SrMg2N2 (space group P-3m1) by DFT (r2SCAN) => cell volume (Z = 1) 71.66 Å³
MgO by RPBE => cell volume (8 atoms) 80.49 Å³